DFT results

Q: What does DFT (PBE) give for In₅GaN₆ (P3m1)?
A: The volume of the conventional unit cell is 184.6 Å³ and the number of atoms in the cell is 12.

Q: What does r2SCAN+SOC give for Ru₄GeSi (P4/mmm)?
A: The cell volume V is 90.35 Å³ and the number of formula units Z is 1.

Q: What does MACE-MPA-0 (machine-learned potential) give for Ti₇In₄ (R3̄m)?
A: The unit cell volume (hexagonal axes) is 636.5 Å³ and the number of atoms in the cell is 33.

Task: estimate the r2SCAN meta-GGA result for La₂Mg₄RuPt (Amm2).
Answer: unit-cell volume 374.4 Å³ and number of atoms in the cell 16